Task: estimate the hybrid DFT (HSE06) result for CeMoN3 in Pnma, #62.
Answer: calculated band gap 0.00 eV

Q: What does hybrid DFT (HSE06) give for Nb2Fe3Ge in R-3m, #166?
A: The calculated band gap is 0.00 eV.

Q: What does GAM give for La2Mn3ZnSi4 in P-4m2, #115 (non-spin-polarized)?
A: The calculated band gap is 0.00 eV.

Task: estimate the DFT (r2SCAN) result for C15 EuPt2.
Answer: calculated band gap 0.00 eV

Q: What does DD-RSH-CAM give for Pb2Br2ICl in Pm, #6?
A: The calculated band gap is 3.88 eV.

Task: estimate the hybrid DFT (HSE06) result for Li2NpSnBr8 in P-1, #2.
Answer: calculated band gap 1.78 eV

Task: estimate the revPBE0 result for CaYPS in R3m.
Answer: calculated band gap 1.96 eV

Task: estimate the hybrid DFT (HSE06) result for GdHf16Ta(CN2)9N18 in P3, #143.
Answer: calculated band gap 3.53 eV

Task: estimate the r2SCAN+rVV10 result for Pd3Au6Sn in Cmmm.
Answer: calculated band gap 0.00 eV

Q: What does hybrid DFT (HSE06) give for NaEuIrH6 in F-43m, #216?
A: The calculated band gap is 1.89 eV.

Task: estimate the hybrid DFT (HSE06) result for Sc6CO2N2 in C2/m.
Answer: calculated band gap 0.00 eV

Task: estimate the HSE06+D3(BJ) result for AsS in C2/c (at 3 GPa).
Answer: calculated band gap 1.93 eV
In experiments on AsS (realgar, P21/c) at ambient pressure, the band gap is 2.5 eV.